DFT results

K2BaIrO5 in Immm, +0.5% biaxial strain in the (001) plane by r2SCAN → longest Ir–X distance (X = first-shell neighbor) 1.948 Å, lattice strain Δd/d$_{0}$ of the (001) planes -0.255 %